Computed values

r²SCAN+rVV10 predicts that tetragonal thallium indium diselenide (#140) has a Se 4p electron count per atom (filled states) of 4.5 and a VBM-referenced center of mass of the occupied Se 4p partial DOS of -2.43 eV. DFT (r2SCAN) gives ordered CoAs0.75P0.25 (#6) a P 3p electron count per atom (filled states) of 3.6 and a band center ε_3p − E_F of occupied P states of -5.08 eV. DFT (r2SCAN) gives La8RuAg2 (C2/m) an Ag 4d electron count per atom (filled states) of 9.7 and a band center ε_4d − E_F of occupied Ag states of -5.11 eV. DFT (r2SCAN) predicts that TiPt12In3 (#123) has an In 5p electron count per atom (filled states) of 2.1 and a band center ε_5p − E_F of occupied In states of -4.73 eV. DFT (r2SCAN) gives ZrNbSb (#62) a Zr 4d electron count per atom (filled states) of 3.2, a band center ε_4d − E_F of occupied Zr states of -2.30 eV, a Nb 4d electron count per atom (filled states) of 4.5, a band center ε_4d − E_F of occupied Nb states of -2.24 eV, a Sb 5s electron count per atom (filled states) of 1.4 and a band center ε_5s − E_F of occupied Sb states of -10.78 eV. DFT (r2SCAN) predicts that BaRhGa (#198) has a Ba 5p electron count per atom (filled states) of 5.9, a band center ε_5p − E_F of occupied Ba states of -13.71 eV, a Rh 4d electron count per atom (filled states) of 8.7, a band center ε_4d − E_F of occupied Rh states of -2.09 eV, a Ga 4s electron count per atom (filled states) of 1.4 and a band center ε_4s − E_F of occupied Ga states of -6.40 eV. DFT (r2SCAN) predicts that Ag4TiS5 (#79) has an Ag 4d electron count per atom (filled states) of 9.7, a VBM-referenced center of mass of the occupied Ag 4d partial DOS of -3.59 eV, a Ti 3d electron count per atom (filled states) of 2.6, a VBM-referenced center of mass of the occupied Ti 3d partial DOS of -2.74 eV, a S 3p electron count per atom (filled states) of 4.8 and a VBM-referenced center of mass of the occupied S 3p partial DOS of -2.98 eV. r²SCAN+rVV10 gives MnHf3Te8 (#166) a Mn 3d electron count per atom (filled states) of 5.5, a band center ε_3d − E_F of occupied Mn states of -3.38 eV, a Hf 5d electron count per atom (filled states) of 2.8, a Te 5s electron count per atom (filled states) of 1.8, a band center ε_5s − E_F of occupied Te states of -10.97 eV and a Te 5p electron count per atom (filled states) of 4.4.